DFT results

Q: What does PBEsol+DMFT give for TaTcIrAl [F-43m]?
A: The γ is 0.412 mJ/(mol K²).